Calculated properties

Mo3Ag [P4/mmm, No. 123] by GGA-PBE -> average volume per atom 16.3 Å3/atom
Ba2Cd2As3 [C2/m, No. 12] by HSE -> theoretical bandgap energy 0.66 eV
Hf6Hg4C5 [R-3m, No. 166] by r²SCAN -> formation energy -0.77 eV atom⁻¹
CsLaS2 [R-3m, No. 166] by PET-OMAD-S (machine-learned potential) -> bulk modulus B 39 GPa
Tl2ClI [R-3m, No. 166] by LDA -> density ρ 7.033 g/cm3, mean nearest-neighbor separation 3.171 Å, cell parameter a 4.619 Å, c lattice constant 21.89 Å, mean distance between the thallium site and the 6 closest atoms 3.237 Å
Na2SnSe3 [Cc, No. 9] by r²SCAN+rVV10 -> density ρ 3.70 g/cm3, atomization energy per atom 3.20 eV atom⁻¹ [observed: Na2SnSe3 (monoclinic): density 3.92 g/cm³ (experimental density)]
TeCl4 [Fdd2] by r²SCAN -> r2SCAN electronic dielectric constant 4.05
TiW2N3 [P-6m2, No. 187] by r²SCAN -> out-of-plane (c-axis) ρλ product 18.57 10⁻¹⁶ Ω m²
NaTlCl2 [Cmcm, No. 63] by r²SCAN+rVV10 -> density ρ 4.69 g/cm3, atomization energy per atom 3.16 eV atom⁻¹
TON-type SiO2 at 313 K and 8 bar, 10% CF4 in N2, emptied to 0.02 bar by VASP (rev-vdW-DF2) -> cyclic working capacity 0.369 mmol/g
Ba2SeS [P4/mmm, No. 123], +3.6% biaxial strain in the (001) plane by GGA-PBEsol -> frequency of the lowest Γ-point optical mode (negative values denote imaginary frequencies) 52.61 cm⁻¹
NaZrNSe [Pmmn, No. 59] by r²SCAN, of the electrons alone -> RI 2.533, birefringence 0.505